Simulation summary

At the r2SCAN level, Fe3NiRh2 (Cmmm) shows a site moments (Ni) of 0.92 μB.
At the r2SCAN level, Mo2 Na1 O8 Pu1 (I-4, no. 82) shows a site moments (Pu) of 4.42 μB.
According to r2SCAN, Cr2TiSe4 (Cm) has a site moments (Ti) of 0.82 μB.
At the r2SCAN+U+rVV10 level, Co(HSeO3)2·2H2O (P21/c) shows a site moments (Co) of 2.62 μB.